inverse spinel NFO [#74], element: Fe
functional: PBEsol+U+V (U and V by linear response)
band gap calculated with PBEsol+U+V: 2.28 eV